Calculated properties

According to r2SCAN+rVV10, Rb3CeSb2Te6 in C2/m has a magnetisation of 0.026 T.

At the r2SCAN+SOC level, As1 Sb1 Sn1 Zn1 in Cc, No. 9 (remark: The undoped crystal's own electrons and holes change the coefficient by 10 μV/K or more up to 10¹⁸ per cm³ at 300 K, up to 10¹⁹ at 600 K and up to 10¹⁹ at 900 K, and the second set's often at heavier doping and lower temperature too. Those values, of which some even have their sign reversed, hang on the gap, and on giving electrons and holes the same relaxation time. r2SCAN usually makes a gap too narrow. HSE06 gives these bands a gap of 0.45 eV) shows a undoped conductivity over relaxation time (third, 300 K) of 0.058 ×10¹⁸ per Ω m s, a undoped conductivity over relaxation time (third, 600 K) of 0.34 ×10¹⁸ per Ω m s and a undoped conductivity over relaxation time (third, 900 K) of 0.90 ×10¹⁸ per Ω m s.

According to PBEsol, Sc9Al3O2 in P-3m1 (-3.6% uniaxial strain along [11-20]) has an energy relative to the unstrained cell of 11.69 meV/atom and a uniaxial stress, positive in tension of -6.010 GPa.

According to r2SCAN, Sc4Ta2C5 in P2/m has an energy of formation of -0.75 eV/atom.

According to r2SCAN, Cd2 O6 Sb1 Sc1 in P2₁/c, No. 14 has a bulk modulus of 181 GPa.

At the HSE06 level, Cs2PtC2 in P-3m1 shows a computed least direct gap of 2.03 eV, a density of 5.45 g/cm³ and an energy above competing phases of -6 meV/atom.

At the r2SCAN level, Bi2 Hf3 Ni4 Sb2 in I4̄2m, No. 121 (300 K) shows a lattice thermal conductivity of 7.7 W/(m K), an isotopically pure lattice thermal conductivity of 7.7 W/(m K), a lattice thermal conductivity in 100 nm grains of 3.9 W/(m K), a lattice thermal diffusivity of 4.0 mm²/s, an isochoric heat capacity of 1.92 MJ/(m³ K) and a heat capacity weighted anharmonic linewidth percent of frequency of 0.72.

At the r2SCAN level, Ga1 Hf2 Nb1 in P4/mmm, No. 123 shows a bulk modulus of 125 GPa.

According to r2SCAN+U, Al4 Ni1 O8 Zn1 in R3m, No. 160 (600 K) has a lattice thermal conductivity within one 100 nm grain (a) of 3.4 W/(m K), a lattice thermal conductivity within one 100 nm grain (b) of 3.4 W/(m K) and a lattice thermal conductivity within one 100 nm grain (c) of 2.8 W/(m K).

At the PBEsol+DMFT level, S6 Se4 Sn3 V2 in P3m1, No. 156 (+3% strain applied along the [112̄0] axis) shows a largest lasting moment of a d shell in the paramagnet of 1.095 μB, a largest instantaneous moment of a d shell of 1.985 μB and a mass enhancement of the quasiparticles of 2.182.

According to r2SCAN+SOC, N3 Sc2 Y1 in Cmcm, No. 63 (remark: doubtful: it includes the strain energy of another functional's geometry) has an energy of formation of -2.05 eV/atom.

At the r2SCAN level, the Ge2 O6 Sn1(110) surface in P4₂/mnm, No. 136 shows a surface energy of 1.13 J/m2.

At the r2SCAN level, P4 Sc8 Se3 in C2/m, No. 12 shows a permittivity at 633 nm (ε1) of 3.3 and a permittivity at 633 nm (ε2) of 6.7.

According to r2SCAN, Ag1 Al1 La4 in P2₁/m, No. 11 has a plasma frequency of 2.34 eV, a rms Fermi velocity of 2.39 ×10⁵ m/s, a resistivity times mean free path of 23.1 ×10⁻¹⁶ Ω m², a lowest plasma frequency of 2.10 eV, a highest plasma frequency of 2.53 eV and a resistivity times mean free path along best axis of 19.8 ×10⁻¹⁶ Ω m².

According to r2SCAN, In1 Ni4 Zn8 in I4/mmm, No. 139 has a reflectance (450 nm) of 53 %, a reflectance (550 nm) of 54 %, a reflectance (633 nm) of 54 % and a reflectance (650 nm) of 54 %.

At the r2SCAN+rVV10 level, Am1 Cl8 K2 in C2/m, No. 12 shows a net moment of 0.45 μB/atom.